Task: estimate the DFT-r2SCAN result for iron(III) selenide (space group R-3c, No. 167).
Answer: frequency of the lowest Γ-point optical mode (negative values denote imaginary frequencies) 128.4 1/cm

Q: What does DFT-r2SCAN give for ZnTeO4 (space group P2/c, No. 13)?
A: The frequency of the lowest Γ-point optical mode (negative values denote imaginary frequencies) is 114.5 1/cm.